DFT results

Na4CdU3N8 (R-3m), C on N's site, site 6c at 0 0 0.23, in equilibrium with the phases into which the crystal would decompose by r²SCAN with HSE06 band edges (remark: further charges may be stable) → formation energy with Fermi level at valence band top (charge +3) 4.08 eV, formation energy with Fermi level at valence band top (charge +2) 4.69 eV, formation energy with Fermi level at valence band top (charge +1) 6.01 eV, formation energy with Fermi level at valence band top (charge -1) 6.45 eV
Cs3Li2NpBr9 (P-3m1) by r²SCAN+rVV10 → distance to the next valence band of its spin 0.00 eV
CsRb2CaCl5 (Immm, #71) by r²SCAN+rVV10 → mean Bader charge (Cs) 0.89 e, mean Bader charge (Rb) 0.86 e, mean Bader charge (Ca) 1.57 e, mean Bader charge (Cl) -0.84 e
Sc2LiAgHf2Se8 (Imm2, #44) by r²SCAN0 (remark: doubtful: it includes the strain energy of another functional's geometry) → energy of mixing from ScLiHfSe4 and ScAgHfSe4 in the Imma structure 1.146 meV/atom
PdAsS (P2_13, #198) by r²SCAN → permittivity at 633 nm (ε1) 1.7, permittivity at 633 nm (ε2) 13
PrPO4 (P21/c) by r²SCAN → isochoric specific heat at 298 K 0.426 J/(g K)
glassy Ge–As–Se (32 at.% Ge, 32 at.% As and 36 at.% Se) by r²SCAN+rVV10 (remark: a learned potential made the glass; its conductivities tend to be high) → Cahill-Pohl minimum thermal conductivity at 300 K 0.36 W/(m K), Cahill-Pohl minimum thermal conductivity at high temperature 0.37 W/(m K), longitudinal speed of sound 2.78 km/s, transverse speed of sound 1.56 km/s
ZrTa5Mo6 (Immm, #71) by r²SCAN → mean Bader charge (Zr) 1.15 e, mean Bader charge (Ta) 0.52 e, mean Bader charge (Mo) -0.62 e